{"compound": "zinc-blende GaP", "space_group": "F-43m", "system": "Cd on Ga's site next to a vacancy of Ga", "method": "r2SCAN", "remark": "Cd_Ga–v_Ga can rearrange into a lower defect", "metastable transition level ε(2-/-) measured from the VBM [eV]": 0.56}
{"compound": "θ-Al2O3", "space_group": "C2/m", "system": "Si on Al's site", "method": "r2SCAN", "metastable transition level ε(0/+) measured from the VBM [eV]": 5.34, "metastable transition level ε(-/0) measured from the VBM [eV]": 5.40}
{"compound": "hexagonal germanium(IV) oxide", "system": "(Si_{Ge} + V_{Ge}) complex", "method": "r2SCAN", "remark": "Si_Ge–v_Ge(0) has rearranged away from the named sites; the host may rearrange around Si_Ge–v_Ge(0); Si_Ge–v_Ge can rearrange into a lower defect", "metastable transition level ε(-/0) measured from the VBM [eV]": 2.94}